titanium rhodium nitride (Ti₃RhN) (Cmcm)
functional: DFT-r2SCAN
absorptive part of the interband relative permittivity at 3 eV: 15
absorptive part of the interband relative permittivity at 5 eV: 8.7

barium magnesium gold germanide (Ba₂MgAu₃Ge₄) (P4̄m2)
functional: DFT-r2SCAN
absorptive part of the interband relative permittivity at 3 eV: 12
absorptive part of the interband relative permittivity at 5 eV: 6.5